hexagonal C(0001) with a TaN(112̄0) (P6̄2m) overlayer / r2SCAN+rVV10 / shortest interfacial contact distance: 3.13 angstrom
cubic SrO(100) with a cubic SrTl(100) overlayer / r2SCAN+rVV10 / shortest interfacial contact distance: 2.38 angstrom / interfacial dipole shift: 1.96 eV
cubic BeTe(110) with a tetragonal RuO₂(100) overlayer / r2SCAN+rVV10 / shortest interfacial contact distance: 1.47 angstrom / interfacial dipole shift: 0.940 eV
tetragonal Bi₂O₂Se(112) with a hexagonal Os(101̄0) overlayer / r2SCAN+rVV10 / shortest interfacial contact distance: 2.12 angstrom
tetragonal Bi₂OS₂(001) with a cubic Co₂FeAl(100) overlayer / r2SCAN+rVV10 / shortest interfacial contact distance: 2.23 angstrom
orthorhombic BaCO₃(001) with a cubic BP(111)A overlayer, coincidence cell 2 / r2SCAN+rVV10 / shortest interfacial contact distance: 1.50 angstrom
cubic BeS(110) with a hexagonal HfB₂(101̄1) overlayer / r2SCAN+rVV10 / shortest interfacial contact distance: 1.93 angstrom / interfacial dipole shift: -0.25 eV
tetragonal LaOF(101) with a cubic LiTl(111) overlayer / r2SCAN+rVV10 / shortest interfacial contact distance: 1.80 angstrom / interfacial dipole shift: 0.70 eV
Fm-3m Au(111) on R3m InGaZnO4(11-20) / r2SCAN+rVV10 / shortest interfacial contact distance: 2.46 angstrom / interfacial dipole shift: 0.101 eV
Pm-3m Ba3SnO(111) on Pmn21 Ag3PS4(010) / r2SCAN+rVV10 / shortest interfacial contact distance: 2.62 angstrom / interfacial dipole shift: -2.11 eV
cubic CaF₂(110) with a tetragonal Sr₂Nb₅O₉(001) overlayer / r2SCAN+rVV10 / shortest interfacial contact distance: 2.18 angstrom / interfacial dipole shift: 0.705 eV
cubic SrTiO₃(100) with a cubic TbMg(100) overlayer / r2SCAN+rVV10 / shortest interfacial contact distance: 2.39 angstrom / interfacial dipole shift: -1.00 eV
P6/mmm LaZn5(10-10) on Fm-3m CaSe(100) / r2SCAN+rVV10 / shortest interfacial contact distance: 2.47 angstrom / interfacial dipole shift: 1.11 eV
Fm-3m Co2MnGe(100) on R-3m CuAlO2(01-12) / r2SCAN+rVV10 / shortest interfacial contact distance: 1.95 angstrom / interfacial dipole shift: 0.24 eV
trigonal GeO₂(101̄1) with a SiO₂(100) (P4₁2₁2) overlayer / r2SCAN+rVV10 / shortest interfacial contact distance: 1.61 angstrom
tetragonal MgAs₄(100) with a trigonal Ti₂O(011̄1) overlayer, coincidence cell 2 / r2SCAN+rVV10 / shortest interfacial contact distance: 2.37 angstrom / interfacial dipole shift: -0.852 eV
rhombohedral NiBr₂(0001) with a hexagonal WB₂(0001) overlayer / r2SCAN+rVV10 / shortest interfacial contact distance: 2.66 angstrom / interfacial dipole shift: -0.0192 eV
Cmcm FeAl6(001) on P63mc CdSe(10-10) / r2SCAN+rVV10 / shortest interfacial contact distance: 2.38 angstrom / interfacial dipole shift: 0.01 eV
P-6m2 WC(10-10) on I-42d AgGaSe2(110) / r2SCAN+rVV10 / shortest interfacial contact distance: 1.94 angstrom / interfacial dipole shift: 1.04 eV
cubic Si(111) with a hexagonal MoSe₂(0001) overlayer, coincidence cell 2 / r2SCAN+rVV10 / shortest interfacial contact distance: 2.61 angstrom
cubic AlSb(100) with a tetragonal CuAl₂(211) overlayer, coincidence cell 2 / r2SCAN+rVV10 / shortest interfacial contact distance: 2.39 angstrom / interfacial dipole shift: -0.192 eV
I-43d Y2C3(100) on Fm-3m MgO(100) / r2SCAN+rVV10 / shortest interfacial contact distance: 2.27 angstrom / interfacial dipole shift: 0.221 eV
orthorhombic Bi₂Al₄O₉(010) with a rhombohedral PtCoO₂(0001) overlayer / r2SCAN+rVV10 / shortest interfacial contact distance: 2.01 angstrom / interfacial dipole shift: 1.34 eV
cubic CdS(110) with an orthorhombic SrSn(001) overlayer / r2SCAN+rVV10 / shortest interfacial contact distance: 2.76 angstrom / interfacial dipole shift: -1.88 eV
cubic ZrO₂(111) with a tetragonal Ti₂N(110) overlayer / r2SCAN+rVV10 / shortest interfacial contact distance: 1.90 angstrom / interfacial dipole shift: -0.47 eV
C2/m Sr2Ru3O10(10-1) on P4mm BaTiO3(100) / r2SCAN+rVV10 / shortest interfacial contact distance: 1.82 angstrom / interfacial dipole shift: -0.651 eV
cubic Ca₃SnO(110) with a tetragonal TiAl(101) overlayer / r2SCAN+rVV10 / shortest interfacial contact distance: 2.77 angstrom / interfacial dipole shift: 2.12 eV
hexagonal AuSn(0001) with a cubic ScB₁₂(100) overlayer / r2SCAN+rVV10 / shortest interfacial contact distance: 2.07 angstrom / work function difference (film minus the substrate): 0.50 eV
tetragonal K₂UO₄(001) with a cubic PdAs₂(100) overlayer / r2SCAN+rVV10 / shortest interfacial contact distance: 2.90 angstrom / interfacial dipole shift: 1.46 eV
cubic GaSb(110) with a monoclinic BiSe₂(100) overlayer / r2SCAN+rVV10 / shortest interfacial contact distance: 2.41 angstrom
SiO₂(100) (P4₁2₁2) with a cubic InP(110) overlayer / r2SCAN+rVV10 / shortest interfacial contact distance: 1.66 angstrom
cubic Si(111) with a cubic Ge(111) overlayer / r2SCAN+rVV10 / shortest interfacial contact distance: 2.39 angstrom